* Ag2InBr5 (Cmcm, #63): SevenNet-0 (machine-learned potential) (remark: doubtful: it relaxed to a cell whose proportions differ from the given one's by over 8%) volume of the unit cell (32 atoms) 1104 Å³, volume per atom 34.51 Å³
* coesite (SiO2) (C2/c): DFT-r2SCAN unit cell volume (48 atoms) 550.7 Å³
* Sr2OsH6 (Fm-3m, #225): r2SCAN+D3(BJ)-ATM unit cell volume (36 atoms) 435.8 Å³
* HfZr3O8 (C2/m): SevenNet-l3i5 (machine-learned potential) cell volume 316.3 Å³, number of atoms in the cell 24
* Mg2CdHgSeTe3 (Pm, #6): AM05 volume of the conventional unit cell 260.5 Å³, number of formula units Z 1
* Hf2ZrSnO8 (Pmm2, #25): SevenNet-0 (machine-learned potential) unit cell volume 139.4 Å³, number of atoms in the cell 12
* Rb2TiTeO6 (R3, #146): r2SCAN+rVV10 cell volume V (hexagonal axes) 470.1 Å³, number of formula units Z 3, volume per atom 15.67 Å³
* In4Ga2P3Bi3 (Pmm2, #25): DFT-r2SCAN unit cell volume 354.5 Å³, number of formula units Z 1